AgGaO2 (space group I-42d) by r2SCAN meta-GGA -> mean electronic permittivity 4.95
rhombohedral Ba3 O9 Sc4 (space group R-3m) by r2SCAN meta-GGA -> mean electronic permittivity 4.33